As measured, Ca3(PO4)2 (α, P21/c) has a size of the birefringence of 0.003. As measured, Ca3(PO4)2 (β (whitlockite), R3c) has a refractive index of 1.629 (at 589 nm). r2SCAN shifted to the HSE06 gap predicts that orthorhombic Ca3(PO4)2 (Amm2) has a long-wavelength limit of the optical refractive index n_∞ of 1.63, an electronic dielectric constant of 2.66, a n at 589 nm of 1.64, a long-wavelength birefringence of 0.019, a birefringence at a wavelength of 589 nm of 0.019 and a V_d of 68.

r2SCAN predicts that monoclinic DyMoO4F (P2_1/c) has a phonon cut-off frequency ν_max of 996 cm⁻¹, a highest zone-centre LO frequency of 996 cm⁻¹, a phonon band centre of 359 cm⁻¹, a Debye temperature from the first moment of the phonon density of states of 689 K, a widest phononic band gap of 240 cm⁻¹ and a ZPE of 66.8 meV/atom.

PET-MAD-S 1.6 (machine-learned potential) predicts that monoclinic K2SnBr4 (C2/m) has a formation energy from the elements of -1.59 eV atom⁻¹.

r2SCAN predicts that orthorhombic Y2BiWO8 (Cmmm) has a number of 5d electrons per tungsten atom in filled states of 3.0, a normalized first moment of the occupied W 5d projected density of states about E_F of -4.92 eV, a number of 2p electrons per oxygen atom in filled states of 4.9 and a normalized first moment of the occupied O 2p projected density of states about E_F of -2.92 eV.